r2SCAN gives Cm3P2S (space group Immm) a net magnetic moment of 0.00 μB per formula unit.
r2SCAN+U gives CeCmV2O8 (space group I-4m2) a net magnetic moment of 8 μB per formula unit and a μ_0M_s of 0.53 T.